With r2SCAN, we obtain for Hf2Ge [I4/mcm] a unit cell volume (12 atoms) of 230.3 Å³.

With HSE06, we obtain for In3SbSeS [Cmcm] a conventional cell volume of 607.1 Å³ and a number of formula units Z of 4.

With SevenNet-l3i5 (machine-learned potential), we obtain for ZnRb2Cl2Br2 [I4/mmm] a unit cell volume of 445.5 Å³ and a number of formula units Z of 2.

Calculations on C28H12F2I2N4S12 [P-1] with r2SCAN+rVV10 yield a unit-cell volume (60 atoms) of 836.4 Å³.

Calculations on Pt2SrCaO6 [P-6m2] with PBEsol yield a conventional cell volume of 134.7 Å³ and a number of formula units Z of 1.

With r2SCAN, we obtain for Pt3PdNi2 [P4/mmm] a unit cell volume (6 atoms) of 82.80 Å³.

Calculations on LuP2O4Cl [P4/mmm] with HSE06 yield a conventional cell volume (Z = 1) of 100.1 Å³ and a volume per atom of 12.52 Å³.

With rSCAN, we obtain for CoPtGeSi [P4mm] a unit cell volume (4 atoms) of 54.32 Å³.

With MACE-MPA-0 (machine-learned potential), we obtain for SnMg4Se5 [R-3m] a unit-cell volume (hexagonal axes) of 669.4 Å³ and a number of atoms in the cell of 30.

With vdW-DF2, we obtain for silicon(IV) iodide [Pa-3] a volume of the conventional unit cell of 1863 Å³ and a number of formula units Z of 8.

Calculations on lithium indium disulfide [R-3m] with HSE06 yield a cell volume (hexagonal axes, Z = 3) of 223.7 Å³.

With r2SCAN, we obtain for Fe4CoAl2 [R-3m] a unit-cell volume (hexagonal axes, 21 atoms) of 251.6 Å³ and a volume per atom of 11.98 Å³.

Calculations on K2GeSe3 [P-1] with r2SCAN yield a cell volume of 382.7 Å³, a number of formula units Z of 2 and a volume per atom of 31.89 Å³.

Calculations on Mg7Se5Te2 [R3m] with r2SCAN yield a unit cell volume (hexagonal axes, Z = 3) of 1184 Å³.

Calculations on AuSbO4 [C2/c] with r2SCAN yield a unit-cell volume of 315.4 Å³ and a number of formula units Z of 4.

Calculations on Pd3CuW2 [Pmm2] with HSE06 yield a volume of the unit cell (6 atoms) of 86.13 Å³.

Calculations on LaY2Ni4Zn2 [C2/m] with r2SCAN yield a unit cell volume (18 atoms) of 326.3 Å³ and a volume per atom of 18.13 Å³.

With PET-MAD-S 1.6 (machine-learned potential), we obtain for AlIn3Y2N6 [Cm] a unit cell volume (24 atoms) of 307.4 Å³.

Calculations on Sn8AuSb [C222] with MACE-MPA-0 (machine-learned potential) yield a cell volume of 557.2 Å³ and a number of atoms in the cell of 20.

With CHGNet 0.3.0 (machine-learned potential), we obtain for luzonite-type In0.25Ga0.75As a cell volume V of 203.1 Å³ and a number of atoms in the cell of 8.

With rigid-ion Morse (force field), we obtain for Mg3ZnO4 [C2/m] a volume of the unit cell of 150.5 Å³ and a number of atoms in the cell of 16.

Calculations on Al9Sb8N [P1] with r2SCAN yield a conventional cell volume of 1451 Å³ and a number of formula units Z of 3.

With r2SCAN, we obtain for Ta2SiC [P6_3/mmc] a cell volume V (Z = 2) of 109.8 Å³ and a volume per atom of 13.72 Å³.

Calculations on Ni4GeSi3 [P2_1/m] with revTPSS yield a unit-cell volume of 192.5 Å³ and a number of formula units Z of 2.

Calculations on LiHfSc2 [P4/mmm] with r2SCAN yield a unit-cell volume of 92.28 Å³ and a number of formula units Z of 1.

With MACE-MPA-0 (machine-learned potential), we obtain for WTaC2 [Pmm2] a cell volume (4 atoms) of 43.30 Å³.

With r2SCAN, we obtain for YSc2InN4 [Cm] a cell volume of 201.5 Å³ and a number of formula units Z of 2.

Calculations on stannite-type SnHgCu2S4 with LDA yield a unit cell volume (16 atoms) of 324.6 Å³.

Calculations on Li5N3H4 [P1] with PBE yield a unit-cell volume of 97.92 Å³, a number of formula units Z of 1 and a volume per atom of 8.160 Å³.

With r2SCAN, we obtain for Mn5V3 [Cmmm] a conventional cell volume of 221.6 Å³ and a number of atoms in the cell of 16.

With PBEsol, we obtain for HgCdAgBSe4 [I-4] a cell volume of 374.4 Å³, a number of formula units Z of 2 and a volume per atom of 23.40 Å³.

With r2SCAN+rVV10, we obtain for In2MgPo4 [I-4] a conventional cell volume (14 atoms) of 528.4 Å³ and a volume per atom of 37.74 Å³.